Simulation summary

Mg₂PoBr₂ in No. 166 / HSE06+D3 / volume of the conventional unit cell (hexagonal axes): 396.0 Å³ / number of formula units Z: 3 / volume per atom: 26.40 Å³
TiCoNi6 in P4/mmm / DFT-r2SCAN / volume of the conventional unit cell: 88.48 Å³ / number of atoms in the cell: 8
NaPt₃Al in No. 191 / SevenNet-0 (machine-learned potential) / volume of the conventional unit cell: 175.1 Å³ / number of formula units Z: 2
Cs₂Cd₂Cl₃Br₃ in No. 25 / DFT-r2SCAN / volume of the conventional unit cell: 315.7 Å³ / number of atoms in the cell: 10
NbW3Si3Ge in Pmm2 / DFT-PBE / volume of the conventional unit cell: 123.1 Å³ / number of formula units Z: 1
CsRb3Br2I2 in I4mm / PET-OMat-S (machine-learned potential) / volume of the conventional unit cell: 682.7 Å³ / number of formula units Z: 2
TiMnGa in No. 194 / DFT-r2SCAN / volume of the conventional unit cell: 90.18 Å³ / number of atoms in the cell: 6
CsAgHfTe3 in P21/m / r2SCAN+rVV10 / volume of the conventional unit cell (12 atoms): 404.3 Å³ / volume per atom: 33.69 Å³
W₂VSe₄Te₂ in No. 156 / r2SCAN+D3(BJ) / volume of the conventional unit cell (Z = 1): 204.0 Å³
ReCr2O6 in P42/mnm / SevenNet-0 (machine-learned potential) / volume of the conventional unit cell (18 atoms): 195.2 Å³ / volume per atom: 10.85 Å³
BaZn2Bi2 in I4/mmm / r2SCAN+D3(BJ)-ATM / volume of the conventional unit cell: 279.0 Å³ / number of atoms in the cell: 10
Au₉Cu₂Ag in No. 65 / EAM (force field) / volume of the conventional unit cell (Z = 2): 387.5 Å³
AgAuO in Cmme / DFT-PBEsol / volume of the conventional unit cell: 205.1 Å³ / number of formula units Z: 4
PuCl₄ in No. 141 / r2SCAN+rVV10 / volume of the conventional unit cell (Z = 4): 511.0 Å³ / volume per atom: 25.55 Å³
Ir₄AuSn₅ in No. 123 / DFT-PBEsol / volume of the conventional unit cell: 180.7 Å³ / number of formula units Z: 1
HgUO₄ in No. 65 / r2SCAN+rVV10 / volume of the conventional unit cell (12 atoms): 181.3 Å³
Au₂AgCu₂Sn₂ in No. 12 / DFT (LDA) / volume of the conventional unit cell (Z = 2): 241.6 Å³ / volume per atom: 17.26 Å³
K₆LiAl₃Ge₂O₁₂ in No. 1 / DFT-r2SCAN / volume of the conventional unit cell (Z = 1): 351.4 Å³
FrICl₂ in No. 166 / DFT-HSE06 / volume of the conventional unit cell (hexagonal axes, Z = 3): 468.4 Å³
LaYTl₂Te₄ in No. 10 / DFT-r2SCAN / volume of the conventional unit cell (Z = 1): 293.2 Å³ / volume per atom: 36.65 Å³
InTe in No. 42 / optPBE-vdW / volume of the conventional unit cell: 618.1 Å³ / number of atoms in the cell: 16
Li7O2I3 in I4/mmm / MACE-MPA-0 (machine-learned potential) / volume of the conventional unit cell (24 atoms): 454.7 Å³
Zr₄InGa in No. 187 / DFT-PBE / volume of the conventional unit cell: 127.5 Å³ / number of formula units Z: 1
Cs6OS2 in P-3m1 / PBEsol+D3(BJ) / volume of the conventional unit cell (Z = 1): 296.8 Å³